DFT results

NaSrAs [F-43m]; optB88-vdW (remark: doubtful: it includes the strain energy of another functional's geometry); energy of formation: -0.92 eV/atom